Tl$_2$FeP$_2$O$_6$ in C2/m | r²SCAN+U | electron effective mass for density of states calculations 3.9 m0 | electron effective density of states (Nc) at room temperature 1.9e+20 cm^-3 | energy difference from the first conduction band to the next with the same spin 0.08 eV | hole effective mass m$_p$* 11 m0 | DOS effective mass m*$_{DOS}$ (holes) 14 m0 | valence-band effective DOS at room temperature 1.4e+21 cm^-3
CaRhIrP$_2$ in P3$_2$21 | r2SCAN meta-GGA | electron effective mass for density of states calculations 1.5 m0 | electron effective density of states (Nc) at room temperature 4.7e+19 cm^-3 | energy separation between the two lowest conduction bands 0.01 eV | hole effective mass m$_p$* 1.1 m0 | DOS effective mass m*$_{DOS}$ (holes) 3.7 m0 | valence-band effective DOS at room temperature 1.8e+20 cm^-3
Na2In2TeS3 in C2 | r²SCAN+rVV10 | electron effective mass for density of states calculations 0.27 m0 | electron effective density of states (Nc) at room temperature 3.5e+18 cm^-3 | energy separation between the two lowest conduction bands 1.26 eV | hole effective mass m$_p$* 0.89 m0 | DOS effective mass m*$_{DOS}$ (holes) 0.93 m0 | valence-band effective DOS at room temperature 2.2e+19 cm^-3
Al$_3$O$_3$(PO$_4$) in R3m | r2SCAN meta-GGA | electron effective mass for density of states calculations 0.44 m0 | electron effective density of states (Nc) at room temperature 7.3e+18 cm^-3 | energy separation between the two lowest conduction bands 3.29 eV | hole effective mass m$_p$* 3.0 m0 | DOS effective mass m*$_{DOS}$ (holes) 6.7 m0 | valence-band effective DOS at room temperature 4.3e+20 cm^-3
Li$_2$PaSnCl$_8$ in P$\bar{1}$ | r²SCAN+rVV10 | electron effective mass for density of states calculations 11 m0 | electron effective density of states (Nc) at room temperature 8.7e+20 cm^-3 | energy difference from the first conduction band to the next with the same spin 0.07 eV | E$_{CBM}$(opposite spin) − E$_{CBM}$ 0.31 eV | DOS effective mass m*$_{DOS}$ (holes) 20 m0 | valence-band effective DOS at room temperature 2.3e+21 cm^-3
AgCuHg$_2$F$_8$ in P$\bar{1}$ | r2SCAN meta-GGA | electron effective mass for density of states calculations 2.2 m0 | electron effective density of states (Nc) at room temperature 8.1e+19 cm^-3 | energy difference from the first conduction band to the next with the same spin 2.85 eV | E$_{CBM}$(opposite spin) − E$_{CBM}$ 0.98 eV | hole effective mass m$_p$* 7.3 m0 | DOS effective mass m*$_{DOS}$ (holes) 7.0 m0
C$_8$H$_{10}$N$_4$O$_2$ in P$\bar{1}$ | r²SCAN+rVV10 | electron effective mass for density of states calculations 7.6 m0 | electron effective density of states (Nc) at room temperature 5.3e+20 cm^-3 | energy separation between the two lowest conduction bands 0.03 eV | hole effective mass m$_p$* 3.3 m0 | DOS effective mass m*$_{DOS}$ (holes) 6.5 m0 | valence-band effective DOS at room temperature 4.2e+20 cm^-3
NbAsPCl$_{13}$ in Cmc2$_1$ | r²SCAN+rVV10 | electron effective mass for density of states calculations 17 m0 | electron effective density of states (Nc) at room temperature 1.7e+21 cm^-3 | energy separation between the two lowest conduction bands 0.00 eV | hole effective mass m$_p$* 6.2 m0 | DOS effective mass m*$_{DOS}$ (holes) 6.8 m0 | valence-band effective DOS at room temperature 4.4e+20 cm^-3
cubic Ba$_2$BiTaO$_6$ in Fm$\bar{3}$m | r2SCAN meta-GGA | electron effective mass for density of states calculations 2.7 m0 | electron effective density of states (Nc) at room temperature 1.1e+20 cm^-3 | energy separation between the two lowest conduction bands 0.16 eV | hole effective mass m$_p$* 0.39 m0 | DOS effective mass m*$_{DOS}$ (holes) 0.95 m0 | valence-band effective DOS at room temperature 2.3e+19 cm^-3
Rb3VTe2S2 in Fmm2 | r²SCAN+rVV10 | electron effective mass for density of states calculations 1.4 m0 | electron effective density of states (Nc) at room temperature 4e+19 cm^-3 | energy separation between the two lowest conduction bands 0.15 eV | hole effective mass m$_p$* 1.1 m0 | DOS effective mass m*$_{DOS}$ (holes) 1.6 m0 | valence-band effective DOS at room temperature 5.1e+19 cm^-3
K2CaYbSb2 in P-4m2 | r²SCAN+rVV10 | electron effective mass for density of states calculations 1.1 m0 | electron effective density of states (Nc) at room temperature 2.8e+19 cm^-3 | energy separation between the two lowest conduction bands 0.00 eV | splitting of the top two valence bands 0.00 eV
C13H10F3NO2 in P-1 | r²SCAN+rVV10 | electron effective mass for density of states calculations 9.1 m0 | electron effective density of states (Nc) at room temperature 6.9e+20 cm^-3 | energy separation between the two lowest conduction bands 0.24 eV | hole effective mass m$_p$* 4.6 m0 | DOS effective mass m*$_{DOS}$ (holes) 6.1 m0 | valence-band effective DOS at room temperature 3.8e+20 cm^-3
Na$_2$AuSb in Cmcm | r²SCAN+rVV10 | electron effective mass for density of states calculations 0.40 m0 | electron effective density of states (Nc) at room temperature 6.4e+18 cm^-3 | energy separation between the two lowest conduction bands 0.18 eV | hole effective mass m$_p$* 0.33 m0 | DOS effective mass m*$_{DOS}$ (holes) 0.94 m0 | valence-band effective DOS at room temperature 2.3e+19 cm^-3
MgCd2S3 in Imm2 | r2SCAN meta-GGA | electron effective mass for density of states calculations 0.22 m0 | electron effective density of states (Nc) at room temperature 2.5e+18 cm^-3 | energy separation between the two lowest conduction bands 2.68 eV | hole effective mass m$_p$* 0.97 m0 | DOS effective mass m*$_{DOS}$ (holes) 1.6 m0 | valence-band effective DOS at room temperature 5.2e+19 cm^-3
BiAlO$_3$ in R$\bar{3}$ | r²SCAN+rVV10 | electron effective mass for density of states calculations 3.5 m0 | electron effective density of states (Nc) at room temperature 1.6e+20 cm^-3 | energy separation between the two lowest conduction bands 0.81 eV | hole effective mass m$_p$* 2.0 m0 | DOS effective mass m*$_{DOS}$ (holes) 3.1 m0 | valence-band effective DOS at room temperature 1.4e+20 cm^-3
molybdenum sulfide selenide in P$\bar{6}$m2 | r²SCAN+rVV10 | electron effective mass for density of states calculations 2.0 m0 | electron effective density of states (Nc) at room temperature 6.9e+19 cm^-3 | energy separation between the two lowest conduction bands 0.90 eV | hole effective mass m$_p$* 0.84 m0 | DOS effective mass m*$_{DOS}$ (holes) 0.83 m0 | valence-band effective DOS at room temperature 1.9e+19 cm^-3
C$_{14}$H$_{14}$N$_4$O$_3$ in P$\bar{1}$ | r²SCAN+rVV10 | electron effective mass for density of states calculations 12 m0 | electron effective density of states (Nc) at room temperature 1.1e+21 cm^-3 | energy separation between the two lowest conduction bands 0.00 eV | hole effective mass m$_p$* 12 m0 | DOS effective mass m*$_{DOS}$ (holes) 7.1 m0 | valence-band effective DOS at room temperature 4.8e+20 cm^-3
Sc$_2$CF$_2$ in P$\bar{3}$m1 | r²SCAN+rVV10 | electron effective mass for density of states calculations 1.8 m0 | electron effective density of states (Nc) at room temperature 6.1e+19 cm^-3 | energy separation between the two lowest conduction bands 2.76 eV | hole effective mass m$_p$* 2.0 m0 | DOS effective mass m*$_{DOS}$ (holes) 5.4 m0 | valence-band effective DOS at room temperature 3.1e+20 cm^-3
Ba$_2$Rh$_3$O$_8$ in C2/m | r2SCAN meta-GGA | electron effective mass for density of states calculations 5.4 m0 | electron effective density of states (Nc) at room temperature 3.1e+20 cm^-3 | energy difference from the first conduction band to the next with the same spin 0.03 eV | hole effective mass m$_p$* 4.8 m0 | DOS effective mass m*$_{DOS}$ (holes) 7.5 m0 | valence-band effective DOS at room temperature 5.1e+20 cm^-3
Li$_4$CrVTe$_2$O$_{12}$ in P1 | r2SCAN meta-GGA | electron effective mass for density of states calculations 2.8 m0 | electron effective density of states (Nc) at room temperature 1.2e+20 cm^-3 | energy difference from the first conduction band to the next with the same spin 0.33 eV | E$_{CBM}$(opposite spin) − E$_{CBM}$ 0.00 eV | hole effective mass m$_p$* 4.6 m0 | DOS effective mass m*$_{DOS}$ (holes) 2.9 m0
platinum diselenide in R$\bar{3}$m | r²SCAN+rVV10 | electron effective mass for density of states calculations 1.6 m0 | electron effective density of states (Nc) at room temperature 5e+19 cm^-3 | energy separation between the two lowest conduction bands 1.44 eV | hole effective mass m$_p$* 0.99 m0 | DOS effective mass m*$_{DOS}$ (holes) 2.8 m0 | valence-band effective DOS at room temperature 1.2e+20 cm^-3
C7H11NO7 in P21 | r²SCAN+rVV10 | electron effective mass for density of states calculations 27 m0 | electron effective density of states (Nc) at room temperature 3.5e+21 cm^-3 | energy separation between the two lowest conduction bands 0.00 eV | hole effective mass m$_p$* 13 m0 | DOS effective mass m*$_{DOS}$ (holes) 9.2 m0 | valence-band effective DOS at room temperature 7e+20 cm^-3
KCaCuCl$_4$ in P2$_1$/m | r²SCAN+rVV10 | electron effective mass for density of states calculations 0.47 m0 | electron effective density of states (Nc) at room temperature 8e+18 cm^-3 | energy separation between the two lowest conduction bands 0.99 eV | hole effective mass m$_p$* 4.3 m0 | DOS effective mass m*$_{DOS}$ (holes) 7.3 m0 | valence-band effective DOS at room temperature 5e+20 cm^-3
Sr6N2Te3 in I4/mmm | r²SCAN+rVV10 | electron effective mass for density of states calculations 1.1 m0 | electron effective density of states (Nc) at room temperature 2.8e+19 cm^-3 | energy separation between the two lowest conduction bands 0.05 eV | hole effective mass m$_p$* 1.2 m0 | DOS effective mass m*$_{DOS}$ (holes) 4.3 m0 | valence-band effective DOS at room temperature 2.2e+20 cm^-3